DFT results

With r2SCAN+rVV10, we obtain for orthorhombic ReF6 a net magnetization of 0.1 μB/atom.
With r2SCAN+U, we obtain for LiTiO2 in Fddd a net magnetization of 0.0 μB/atom.
Calculations on Na4NiRuO6 in C2 with r2SCAN+U yield a net magnetization of 0.0 μB/atom.
With r2SCAN+U, we obtain for RbRa2Fe2F9 in P1 a net magnetization of 0.0 μB/atom.
With PBEsol, we obtain for V6CSb2Te2 in R-3m a net magnetization of 0.0 μB/atom.
Calculations on MnF6 in R-3 with rVV10 yield a net magnetization of 0.1 μB/atom.
Calculations on Co2AgAl in P3m1 (uniaxially strained by -1% along [1-100]) with r2SCAN yield a net magnetization of 0.9 μB/atom.
Calculations on Zr2FeNi3 in R-3m with r2SCAN yield a net magnetization of 0.4 μB/atom.
Calculations on Ta2FeB2 in P4/mbm with r2SCAN yield a net magnetization of 0.0 μB/atom.
With r2SCAN, we obtain for Co5Al3 in Cmmm a net magnetization of 0.7 μB/atom.
Calculations on LaAg2CuF8 in P-1 with r2SCAN+U yield a net magnetization of 0.0 μB/atom.
Calculations on Li3Sn4Se8 in R-3m with r2SCAN+rVV10 yield a net magnetization of 0.0 μB/atom.
With r2SCAN, we obtain for ReOsAl in I4mm a net magnetization of 0.0 μB/atom.
With r2SCAN, we obtain for Ti4Ni3Ir in R-3m a net magnetization of 0.0 μB/atom.
Calculations on Pr5Si4 in P41212 with PBEsol (remark: 4f moments left out) yield a net magnetization of 0.0 μB/atom.
With r2SCAN+rVV10, we obtain for Sc3Ni2 in P4/mbm a net magnetization of 0.0 μB/atom.
Calculations on Sc2NbFe9 in R-3m with r2SCAN yield a net magnetization of 1.5 μB/atom.
With HSE06, we obtain for PbSnO4 in Cmmm a net magnetization of 0.0 μB/atom.
With r2SCAN, we obtain for ordered MgMnSn0.75Ge0.25 in I4mm a net magnetization of 1.3 μB/atom.
Calculations on V2MoFe in P4/mmm with r2SCAN yield a net magnetization of 0.2 μB/atom.
Calculations on NiPdSi2 in P21/m with r2SCAN yield a net magnetization of 0.0 μB/atom.
Calculations on LaY2Al in Amm2 with r2SCAN yield a net magnetization of 0.1 μB/atom.
Calculations on HfOsWSe6 in P1 with HSE06+D3 yield a net magnetization of 0.0 μB/atom.
With r2SCAN+rVV10, we obtain for Ba2HgAs2 in Ibam a net magnetization of 0.0 μB/atom.